Simulation summary

formula & symmetry & system & functional & remark & result \\
\hline
triclinic Mg2V2O7 & - & interstitial H & DD-RSH-CAM & - & (+1/0) donor level above the valence band 2.66 eV; donor ionization energy (+1/0) 3.88 eV; acceptor ionization energy (0/-1) 3.33 eV; (0/-1) acceptor level below the conduction band 3.21 eV \\
hexagonal Ti3Mo3Ge2Si & No. 189 & +1% uniaxial strain along [0001] & DFT-r2SCAN & - & lattice parameter a 6.975 Å; lattice parameter c 3.306 Å; density 7.210 g/cm³; mean NN distance 2.562 Å; shortest bond length from Ge to its first coordination sphere 2.619 Å; largest Ge–ligand distance in the first coordination shell 2.730 Å \\
triclinic calcium chromium fluoride (Ca2CrF8) & No. 2 & - & r2SCAN+U & - & VB effective density of states at room temperature 1.6e+21 per cm³; energy separation to the next valence band of the same spin 0.27 eV; absolute energy difference between the majority- and minority-spin VBMs 0.76 eV \\
tetragonal intermetallic CsPb & No. 142 & - & DFT-r2SCAN & - & mean force-constant self-term for Cs 17 N/m; mean force-constant self-term for Pb 62 N/m \\
tetragonal intermetallic TiPt3Zn2 & No. 123 & - & DFT-r2SCAN & - & formation enthalpy -0.8 eV/atom \\
tetragonal SrZnSbF & No. 129 & (101) slab, terminated by Sb over ZnF & DFT-r2SCAN & - & E_SS − E_V (filled surface states) 0.23 eV; isotropic surface stress f (tensile positive) 0.5 N/m \\
GaAl2N3 & P-3m1 & - & DFT-r2SCAN & - & lattice parameter a 2.898 Å; lattice parameter c 7.107 Å; density 5.322 g/cm³; mean NN distance 2.039 Å; shortest bond length from N to its first coordination sphere 2.027 Å; largest N–ligand distance in the first coordination shell 2.088 Å \\
tetragonal Mg2TiO4 & - & vacant Ti site & r2SCAN with HSE06 band edges & further charges may be stable & number of unpaired electrons in the +1 charge state 1; number of unpaired electrons in the 0 charge state 0.00; number of unpaired electrons in the -1 charge state 1 \\
Bi2CoRhO6 & P21/c & - & r2SCAN+U & - & DOS(E_F) (with SOC) 0.28 per eV per atom \\
rhombohedral potassium mercury fluoride (K4HgF6) & No. 167 & - & DFT-r2SCAN & - & mean atoms-in-molecules (AIM) charge on K 0.89 e; mean atoms-in-molecules (AIM) charge on Hg 1.22 e; mean atoms-in-molecules (AIM) charge on F -0.80 e \\
CsAg3Ca4Br12 & Im-3 & - & r2SCAN+rVV10 & - & EFG V_zz (Cs) 0.00 ×10²¹ V/m²; EFG V_zz (Ag) 13.9 ×10²¹ V/m²; asymmetry parameter of the electric field gradient at Ag 0.05; EFG V_zz (Ca) 0.28 ×10²¹ V/m²; asymmetry parameter of the electric field gradient at Ca 0.00; absolute value of the nuclear quadrupole coupling constant of calcium 0.272 MHz \\
NixFe1−xWO4 (x = 0.75) & No. 13 & randomly mixed alloy & DFT-HSE06 & - & theoretical band gap 2.0 eV \\
monoclinic TlMnIBr2 & No. 11 & - & r2SCAN+U+rVV10 & - & cell volume per atom 34 Å³/atom \\
tetragonal intermetallic Au3ZnAl2 & No. 123 & - & DFT-r2SCAN & - & density 12.33 g/cm³; mean NN distance 2.740 Å; lattice parameter a 3.294 Å; lattice parameter c 8.815 Å; ⟨d⟩ from the Au site to its 8 NNs 2.754 Å \\
monoclinic La2SiO5 & - & Si 2p3/2 & DFT-HSE06 & - & binding energy relative to the valence band maximum 98.02 eV \\
IrAgCu2Ga4 & P3m1 & - & MACE-MPA-0 (machine-learned potential) & - & formation enthalpy -0.1 eV/atom \\